Simulation summary

1. AlTa/Al₂O₃: r2SCAN with HSE06 band edges (remark: a learned potential made the glass; doubtful) Schottky barrier height for holes 4.59 eV
2. Al(111) contact to 1L-BiOI: r2SCAN+rVV10 with HSE06 band edges (remark: this method failed a lab check: a barrier's change between two contacts, against spectra) Schottky barrier height for holes 2.43 eV
3. W(111) (Im-3m) on top of SnS(100) (Pnma): r2SCAN+rVV10 with HSE06 band edges (remark: this method failed a lab check: a barrier's change between two metals on one substrate) Schottky barrier height for holes 0.86 eV
4. amorphous La2Sr2O5 on 4H-SiC: r2SCAN with hybrid band edges (remark: a learned potential made the glass) valence band step from La₂Sr₂O₅ to 4H-SiC 1.51 eV
5. GaN–Ta₀.₇Mg₀.₃O₂.₀₅ interface: r2SCAN with hybrid band edges (remark: a learned potential made the glass) valence band step from Ta₀.₇Mg₀.₃O₂.₀₅ to GaN 1.26 eV
6. amorphous Sr0.6Y0.4O1.2 on 4H-SiC: r2SCAN with hybrid band edges (remark: a learned potential made the glass) valence band step from Sr₀.₆Y₀.₄O₁.₂ to 4H-SiC 2.13 eV
7. Mn₃Co/HfO₂: r2SCAN with HSE06 band edges (remark: a learned potential made the glass; doubtful) Schottky barrier height for holes 3.72 eV
8. Co₃Cd/ZrO₂: r2SCAN with HSE06 band edges (remark: a learned potential made the glass; doubtful) Schottky barrier height for holes 3.883 eV
9. crystalline Zr₃HfC₄/HfO₂: r2SCAN with HSE06 band edges (remark: a learned potential made the glass; doubtful) Schottky barrier height for holes 3.373 eV
10. GaN–Hf₀.₇Sr₀.₃O₁.₀₃N₀.₄₄ interface: r2SCAN with hybrid band edges (remark: a learned potential made the glass) valence band step from Hf₀.₇Sr₀.₃O₁.₀₃N₀.₄₄ to GaN -0.444 eV
11. 4H-SiC(0001)–CuS interface: r2SCAN with HSE06 band edges (remark: this method failed its lab check) Schottky barrier height for holes 2.21 eV
12. largely disordered AlCu/HfSiO₄, interfacial oxygen 4.5 nm⁻²: r2SCAN with HSE06 band edges (remark: a learned potential made the glass; doubtful) Schottky barrier height for holes 4.737 eV
13. GaN–Ta₀.₉Ge₀.₁O₂.₄₅ interface: r2SCAN with hybrid band edges (remark: a learned potential made the glass) valence band step from Ta₀.₉Ge₀.₁O₂.₄₅ to GaN 1.337 eV
14. Ru₄Si₃(001) (Pnma) on top of Bi₂GeO₅(110) (Cmc2₁): r2SCAN+rVV10 with HSE06 band edges (remark: this method failed a lab check: a barrier's change between two metals on one substrate) Schottky barrier height for holes 3.09 eV
15. Cu on amorphous HfO2: r2SCAN with HSE06 band edges (remark: a learned potential made the glass; doubtful) Schottky barrier height for holes 3.816 eV
16. PtTl on amorphous Al2O3: r2SCAN with HSE06 band edges (remark: a learned potential made the glass; doubtful) Schottky barrier height for holes 4.145 eV